* PdPtGe2 (space group Pmn21): r²SCAN distance between the nearest palladium and germanium atoms 2.48 Å, distance between the nearest platinum and germanium atoms 2.49 Å
* Na3Li2TlI6 (space group C2/m): r²SCAN+rVV10 distance between the nearest lithium and iodine atoms 2.96 Å, distance between the nearest sodium and iodine atoms 3.07 Å, distance between the nearest thallium and iodine atoms 3.35 Å
* cesium calcium manganese chloride (CsCaMnCl<sub>5</sub>) (space group C2/c): r²SCAN+U+rVV10 distance between the nearest manganese and chlorine atoms 2.37 Å, distance between the nearest calcium and chlorine atoms 2.62 Å, distance between the nearest cesium and chlorine atoms 3.33 Å
* Ba-Cu-Zn compound BaCu<sub>2</sub>Zn<sub>2</sub> (space group C2/c): r²SCAN distance between the nearest copper and zinc atoms 2.44 Å, distance between the nearest barium and copper atoms 3.30 Å
* Cr23C6-type Co<sub>23</sub>B<sub>6</sub>: r²SCAN distance between the nearest cobalt and boron atoms 2.07 Å, shortest Co–Co distance 2.33 Å
* BaCdP2O7 (space group P-1): r²SCAN distance between the nearest phosphorus and oxygen atoms 1.50 Å, distance between the nearest cadmium and oxygen atoms 2.21 Å, distance between the nearest barium and oxygen atoms 2.65 Å
* Zr-Ir-Cu-Al compound Zr<sub>3</sub>IrCu<sub>2</sub>Al<sub>3</sub> (space group P-62m): r²SCAN distance between the nearest copper and aluminum atoms 2.52 Å, distance between the nearest iridium and aluminum atoms 2.60 Å, distance between the nearest zirconium and iridium atoms 2.74 Å
* K2NaGaSb2 (space group Ibam): r²SCAN+rVV10 distance between the nearest gallium and antimony atoms 2.75 Å, distance between the nearest sodium and antimony atoms 3.12 Å, distance between the nearest potassium and antimony atoms 3.47 Å
* Mn2Nb2O7 (space group C2/m): r²SCAN+U distance between the nearest niobium and oxygen atoms 1.83 Å, distance between the nearest manganese and oxygen atoms 2.09 Å
* RbNbOBr2Cl2 (space group C2): r²SCAN+rVV10 distance between the nearest niobium and oxygen atoms 1.76 Å, distance between the nearest niobium and chlorine atoms 2.41 Å, distance between the nearest niobium and bromine atoms 2.54 Å, distance between the nearest rubidium and chlorine atoms 3.32 Å
* Pt5Cu7 (space group C222): r²SCAN shortest Cu–Cu distance 2.60 Å, distance between the nearest platinum and copper atoms 2.64 Å
* V-Cu-Sn compound V<sub>2</sub>CuSn (space group P4/mmm): r²SCAN distance between the nearest copper and tin atoms 2.70 Å, shortest V–V distance 2.70 Å
* yttrium palladium telluride (YPd<sub>5</sub>Te) (space group P4/mmm): r²SCAN distance between the nearest palladium and tellurium atoms 2.68 Å, shortest Pd–Pd distance 2.89 Å, distance between the nearest yttrium and palladium atoms 2.89 Å
* terbium aluminum silicide (TbAl<sub>2</sub>Si<sub>2</sub>) (space group P-3m1): r²SCAN distance between the nearest aluminum and silicon atoms 2.49 Å, distance between the nearest terbium and silicon atoms 2.97 Å
* ScPd4Cu (space group C2/m): r²SCAN distance between the nearest palladium and copper atoms 2.68 Å, distance between the nearest scandium and palladium atoms 2.72 Å
* ZrRhPtAu (space group Pmmm): r²SCAN distance between the nearest platinum and gold atoms 2.79 Å, distance between the nearest zirconium and rhodium atoms 2.79 Å
* SrLa4Te6 (space group Cmcm): r²SCAN+rVV10 distance between the nearest lanthanum and tellurium atoms 3.14 Å, distance between the nearest strontium and tellurium atoms 3.28 Å
* cesium copper cadmium fluoride (Cs<sub>3</sub>CuCd<sub>2</sub>F<sub>9</sub>) (space group C2/m): r²SCAN+U distance between the nearest copper and fluorine atoms 1.96 Å, distance between the nearest cadmium and fluorine atoms 2.19 Å, distance between the nearest cesium and fluorine atoms 2.98 Å
* titanium molybdenum indium carbide (Ti<sub>4</sub>Mo<sub>2</sub>In<sub>3</sub>C<sub>3</sub>) (space group C2/c): r²SCAN distance between the nearest molybdenum and carbon atoms 2.07 Å, distance between the nearest titanium and carbon atoms 2.11 Å, distance between the nearest titanium and indium atoms 2.97 Å
* Ca6RhSb2 (space group P-62m): r²SCAN+rVV10 distance between the nearest calcium and rhodium atoms 2.99 Å, distance between the nearest calcium and antimony atoms 3.18 Å
* Ni-Ir-Pt compound Ni<sub>4</sub>IrPt<sub>4</sub> (space group I4/mmm): r²SCAN distance between the nearest iridium and platinum atoms 2.61 Å, shortest Ni–Ni distance 2.61 Å
* C<sub>13</sub>H<sub>9</sub>I<sub>4</sub>N (space group P-1): r²SCAN+rVV10 distance between the nearest carbon and hydrogen atoms 1.08 Å, shortest C–C distance 1.35 Å, distance between the nearest carbon and nitrogen atoms 1.36 Å, distance between the nearest carbon and iodine atoms 2.09 Å, shortest I–I distance 2.89 Å
* calcium indium antimonide (CaIn<sub>2</sub>Sb) (space group I-4m2): r²SCAN+rVV10 distance between the nearest calcium and indium atoms 3.29 Å, distance between the nearest indium and antimony atoms 3.29 Å
* Cu2 Fe3 O24 P6 Sn1 (space group P1): r²SCAN+U distance between the nearest phosphorus and oxygen atoms 1.51 Å, distance between the nearest iron and oxygen atoms 1.90 Å, distance between the nearest tin and oxygen atoms 1.98 Å, distance between the nearest copper and oxygen atoms 1.99 Å
* C<sub>7</sub>H<sub>4</sub>BrF<sub>2</sub>NO (space group P2<sub>1</sub>2<sub>1</sub>2<sub>1</sub>): r²SCAN+rVV10 distance between the nearest hydrogen and nitrogen atoms 1.03 Å, distance between the nearest carbon and hydrogen atoms 1.08 Å, distance between the nearest carbon and oxygen atoms 1.23 Å, distance between the nearest carbon and fluorine atoms 1.34 Å, shortest C–C distance 1.38 Å, distance between the nearest carbon and bromine atoms 1.89 Å
* Y3Cu3Ga8 (space group C2/m): r²SCAN distance between the nearest copper and gallium atoms 2.42 Å, shortest Ga–Ga distance 2.63 Å, distance between the nearest yttrium and gallium atoms 2.99 Å
* Y-Ru-In compound Y<sub>2</sub>Ru<sub>2</sub>In (space group P4/mbm): r²SCAN shortest Ru–Ru distance 2.47 Å, distance between the nearest ruthenium and indium atoms 2.80 Å, distance between the nearest yttrium and ruthenium atoms 2.91 Å
* ytterbium osmium silicide (YbOsSi) (space group P4/nmm): r²SCAN distance between the nearest osmium and silicon atoms 2.43 Å, distance between the nearest ytterbium and osmium atoms 2.97 Å
* La-Au-In compound La<sub>4</sub>AuIn<sub>12</sub> (space group Im-3m): r²SCAN distance between the nearest gold and indium atoms 2.82 Å, shortest In–In distance 3.13 Å, distance between the nearest lanthanum and indium atoms 3.41 Å
* AgSnGeS4 (space group Imma): r²SCAN distance between the nearest silver and sulfur atoms 2.45 Å, distance between the nearest germanium and sulfur atoms 2.55 Å, distance between the nearest tin and sulfur atoms 2.56 Å
* F3 K1 O1 V1 (space group Pnma): r²SCAN+U distance between the nearest vanadium and oxygen atoms 1.60 Å, distance between the nearest vanadium and fluorine atoms 1.87 Å, distance between the nearest potassium and fluorine atoms 2.67 Å
* La3Zn2In (space group P4/mmm): r²SCAN distance between the nearest lanthanum and zinc atoms 3.23 Å, distance between the nearest lanthanum and indium atoms 3.44 Å